1. Gd2SnO5 (space group C2/m): r2SCAN+rVV10 unit-cell volume (Z = 4) 455.0 Å³
2. KLaO2 (space group R-3m): LDA unit-cell volume (hexagonal axes, 12 atoms) 210.6 Å³, volume per atom 17.55 Å³
3. LiCaP (space group P-62m): PET-MAD-S 1.6+D3(BJ) (machine-learned potential) unit-cell volume (Z = 3) 171.0 Å³
4. Mo2O6·H2O (space group P-1): r2SCAN+rVV10 unit-cell volume 238.9 Å³, number of atoms in the cell 22, volume per atom 10.86 Å³
5. BeK2SiTeSe3 (space group P1): GGA-PBEsol unit-cell volume 217.5 Å³, number of formula units Z 1
6. V6CoGa (space group Pm-3): r²SCAN unit-cell volume 102.6 Å³, number of atoms in the cell 8, volume per atom 12.82 Å³
7. InGaAl4As4Sb2 (space group Cm): PET-OMat-S+D3(BJ) (machine-learned potential) unit-cell volume (Z = 2) 613.5 Å³
8. Rb2As3 (space group Fmmm): HSE unit-cell volume 1461 Å³, number of formula units Z 8
9. ScTi6V (space group P-6m2): GGA-PBE unit-cell volume (8 atoms) 140.3 Å³, volume per atom 17.54 Å³
10. HfZrMoTiO8 (space group P222): GGA-PBEsol unit-cell volume 125.5 Å³, number of atoms in the cell 12
11. SrHfSnS5 (space group P21/m): r²SCAN unit-cell volume (64 atoms) 1512 Å³
12. La2Cu4Al5 (space group Fmmm): r²SCAN unit-cell volume 817.5 Å³, number of atoms in the cell 44
13. InAlSb2 (space group P3m1): MACE-MPA-0 (machine-learned potential) unit-cell volume 131.9 Å³, number of atoms in the cell 4
14. Pr2TeS2 (space group P-3m1): r2SCAN+rVV10 unit-cell volume (5 atoms) 147.1 Å³, volume per atom 29.41 Å³
15. CaTl2Br4 (space group C2/m): r²SCAN unit-cell volume (14 atoms) 485.5 Å³
16. YNiAl2 (space group Cmcm): B3LYP unit-cell volume 290.1 Å³, number of atoms in the cell 16, volume per atom 18.13 Å³
17. Sn2SiS4 (space group P21/c): r2SCAN+rVV10 unit-cell volume (Z = 4) 704.2 Å³
18. Ti4Nb4Sn3 (space group I4/mmm): r²SCAN unit-cell volume (22 atoms) 405.5 Å³, volume per atom 18.43 Å³
19. NbPt2 (space group Immm): LDA unit-cell volume 92.55 Å³, number of atoms in the cell 6
20. Ba2Bi3 (space group Pnna): r2SCAN+rVV10 unit-cell volume (Z = 4) 783.2 Å³
21. GdGa18B5N24 (space group P1): r²SCAN unit-cell volume (48 atoms) 515.0 Å³
22. TlAgCdSe2 (space group I-4m2): r2SCAN+rVV10 unit-cell volume 253.6 Å³, number of formula units Z 2, volume per atom 25.36 Å³
23. Ba2GaO3F (space group P4/nmm): r²SCAN unit-cell volume 219.2 Å³, number of formula units Z 2
24. V5Pd (space group Cmmm): MACE-MPA-0 (machine-learned potential) unit-cell volume 163.2 Å³, number of formula units Z 2
25. CsNbTe3 (space group P63mc): r²SCAN unit-cell volume (10 atoms) 375.9 Å³
26. Zn4As2Se (space group P3m1): r2SCAN+rVV10 unit-cell volume (7 atoms) 146.9 Å³
27. antiperovskite Fe3ZnC: GGA-PBE unit-cell volume (5 atoms) 53.45 Å³
28. Hf3SnO8 (space group P-1): r²SCAN unit-cell volume 279.1 Å³, number of atoms in the cell 24
29. Mg6PdAl2 (space group P-62m): GGA-PBE unit-cell volume (9 atoms) 178.5 Å³
30. sodium hexafluorozirconate (Na2ZrF6) (space group P-31m): r²SCAN unit-cell volume (Z = 1) 124.9 Å³
31. SrMgO2 (space group Pnma): rigid-ion Morse (force field) unit-cell volume 214.2 Å³, number of atoms in the cell 16
32. Fr2KSbH2F4 (space group I4/mmm): MS-PBEl unit-cell volume 468.3 Å³, number of formula units Z 2, volume per atom 23.42 Å³